## Ni3Cd (I4/mmm)
DFT (PBEsol) results
unit cell volume: 98.99 Å³
number of formula units Z: 2

## HgBr<sub>3</sub> (No. 5)
HSE06 hybrid DFT results
remark: doubtful: it relaxed to a cell whose proportions differ from the given one's by over 8%
cell volume V: 679.6 Å³
number of atoms in the cell: 16

## trigonal Zn3SSeTe (#156)
DFT (PBEsol) results
volume of the unit cell (Z = 2): 276.6 Å³

## MgBa<sub>2</sub>S<sub>2</sub>Cl<sub>2</sub> (No. 139)
r²SCAN+rVV10 results
volume of the conventional unit cell: 383.9 Å³
number of atoms in the cell: 14
volume per atom: 27.42 Å³

## VTaSi<sub>2</sub>P<sub>2</sub> (No. 99)
HSE06 hybrid DFT results
conventional cell volume: 83.69 Å³
number of formula units Z: 1

## Rb<sub>3</sub>HCl<sub>2</sub> (No. 164)
PET-OMAD-S (machine-learned potential) results
cell volume V (6 atoms): 193.9 Å³

## ZnCr<sub>3</sub>N (No. 221)
PET-OMat-S (machine-learned potential) results
cell volume (5 atoms): 56.57 Å³

## PbNi<sub>2</sub>Ta (No. 225)
DFT-LDA results
volume of the conventional unit cell (16 atoms): 231.5 Å³

## ZnHg<sub>2</sub>CdS<sub>4</sub> (No. 156)
DFT (PBEsol) results
unit cell volume: 189.7 Å³
number of atoms in the cell: 8

## La2Co5Si4 (Fmmm)
r2SCAN meta-GGA results
unit cell volume: 689.0 Å³
number of atoms in the cell: 44

## Al<sub>2</sub>PdRhFe<sub>2</sub>Ti<sub>2</sub> (No. 115)
r2SCAN meta-GGA results
remark: doubtful
volume of the conventional unit cell (8 atoms): 107.0 Å³

## Sn<sub>4</sub>BN<sub>3</sub> (No. 221)
AM05 results
conventional cell volume (Z = 1): 109.7 Å³

## C<sub>20</sub>H<sub>20</sub>O<sub>6</sub> (No. 2)
r²SCAN+rVV10 results
unit cell volume: 414.9 Å³
number of formula units Z: 1

## palladium monosilicide (No. 198)
MACE-MPA-0 (machine-learned potential) results
cell volume V (Z = 4): 113.2 Å³
volume per atom: 14.15 Å³

## Ga<sub>4</sub>Ag<sub>2</sub>La<sub>3</sub> (No. 12)
DFT (PBEsol) results
unit cell volume: 410.8 Å³
number of formula units Z: 2
volume per atom: 22.82 Å³

## Al<sub>4</sub>Ni (No. 87)
DFT (PBEsol) results
unit-cell volume: 143.3 Å³
number of formula units Z: 2

## AlIn<sub>6</sub>Sb<sub>7</sub> (No. 146)
SevenNet-l3i5 (machine-learned potential) results
cell volume (hexagonal axes): 1495 Å³
number of formula units Z: 3

## PtBa<sub>3</sub> (No. 63)
r²SCAN+rVV10 results
unit-cell volume (16 atoms): 695.2 Å³

## Pb<sub>2</sub>Ga<sub>2</sub>ZrCa (No. 38)
PET-OMat-S (machine-learned potential) results
volume of the conventional unit cell (12 atoms): 302.8 Å³

## CrNb<sub>2</sub>Hf<sub>2</sub>N<sub>5</sub> (No. 160)
SevenNet-0 (machine-learned potential) results
unit cell volume (hexagonal axes, 30 atoms): 327.9 Å³
volume per atom: 10.93 Å³

## CdI2-type anhydrous magnesium chloride
r²SCAN+rVV10 results
volume of the unit cell (Z = 1): 65.88 Å³

## rhombohedral lanthanum oxide fluoride (No. 166)
DFT (PBEsol) results
cell volume (hexagonal axes, 18 atoms): 280.4 Å³
volume per atom: 15.58 Å³

## Hg<sub>2</sub>Zn<sub>2</sub>SSe<sub>3</sub> (No. 113)
r2SCAN meta-GGA results
conventional cell volume: 401.9 Å³
number of formula units Z: 2

## SnCoMnTi (No. 216)
DFT-LDA results
unit cell volume: 208.8 Å³
number of formula units Z: 4